DFT results

We ran r2SCAN on BaAl2C2 (I4/mcm) and found that its net magnetic moment μ is 0.00 Bohr magnetons per atom.
When BaPd2Sn (Pnma) is calculated with r2SCAN, the mean atomic volume is 24.4 Å3/atom.
We ran r2SCAN+rVV10 on non-crystalline (ZrO2)0.649(HfO2)0.27(Al2O3)0.081 (remark: a learned potential made the glass) and found that its 300 K min. thermal conductivity (Cahill-Pohl) is 1.1 W/mK, its glass-limit thermal conductivity from Cahill's formula for T ≫ ΘD is 1.2 W/mK, its compressional wave velocity is 5.72 km s⁻¹ and its shear wave speed is 3.01 km s⁻¹.
We ran r2SCAN+rVV10 on the (311) surface of Na6ZnBr8 (Fm-3m) and found that its surface energy is 0.34 J/m2.
We ran r2SCAN on Ba2PdPtIn4 (Amm2) and found that its temperature coefficient of resistivity at 300 K is 0.34 % per K, its electrical resistivity at 77 K is 6.6 μΩ cm, its lowest 8 nm nanowire resistivity among the three axes at 300 K is 51 μΩ cm, its current-weighted average electron MFP ⟨ℓ⟩ at 300 K is 7.9 nm, its Drude lifetime τD at T = 300 K is 11 fs and its carrier thermal conductivity at 300 K according to the Wiedemann–Franz law is 24 W/mK.
When a vacant Se site in tetradymite-type Sb2Te2Se (R-3m) is calculated with r2SCAN+rVV10 with HSE06 band edges, the ε(0/2+) − Ev is 0.30 eV and the Ec − ε(0/2+) is 0.04 eV.
We ran r2SCAN on Bi2GeO5 (Cmc21) and found that its peak center of the strongest Raman line is 97 cm⁻¹, its percent area of the most intense Raman band is 23, its Raman scattering efficiency of the most intense mode is 290 ×10⁻⁹ per cm per sr, its total Raman scattering efficiency is 1200 ×10⁻⁹ per cm per sr and its average ion-clamped dielectric constant is 4.83.
When Ca3Co2Si4O14 (C2/c) is calculated with r2SCAN+U shifted to the HSE06 gap, the RI (long-wavelength limit) is 1.82, the high-frequency relative permittivity is 3.30, the n(589 nm) is 1.88, the birefringence in the long-wavelength limit is 0.122, the optical birefringence at 589 nm is 0.189 and the Abbe coefficient is 12.
We ran LDA+SOC on Hf4BN3 (Pm-3m) and found that its near-Fermi-level density of states (DOS, window half-width ≈ 0.4 eV) is 0.276 states/eV per atom.
We ran r2SCAN on Hf6FeGa2 (P-62m) and found that its unscreened plasma frequency is 3.17 eV, its Fermi-surface rms average of vF is 2.71 ×10⁵ m/s, its ρλ is 15.7 ×10⁻¹⁶ Ω m², its lowest plasma frequency ωp is 1.77 eV, its ωp,max is 4.88 eV and its electrical resistivity times electron mean free path (ρ·λ) for transport along the best axis is 7.89 ×10⁻¹⁶ Ω m².
When Ti6CdCu2 (Fmmm) is calculated with r2SCAN, the formation energy is -0.07 eV per atom.
When RbKLaYO4 (P2/m) is calculated with LDA, the mean atomic volume is 16.8 Å3/atom.
When BaCuScTe2Se (Cmcm) is calculated with r2SCAN+rVV10 and r2SCAN, the average energy of the polar longitudinal-optic modes is 23 meV.
When Ni substituting for Pt in V7Pt (Im-3m) (1 in 4) is calculated with PBEsol, the near-Fermi-level density of states (DOS, window half-width ≈ 0.4 eV) is 1.202 states/eV per atom.
When LaAlMoO6 (P312) is calculated with r2SCAN, the C11 is 276 GPa, the C12 is 133 GPa, the C13 is 96.2 GPa, the C33 is 188 GPa, the C44 is 50.9 GPa and the C15 is -30.2 GPa.
When corundum-type dititanium trioxide is calculated with HSE06+D3, the Debye temp. is 672 K. Experiment gives it a Debye temperature of 691.7 K (α-Al2O3 type (trigonal), single crystal, 296 K, from elastic constants, from Hill average moduli, ultrasonic pulse).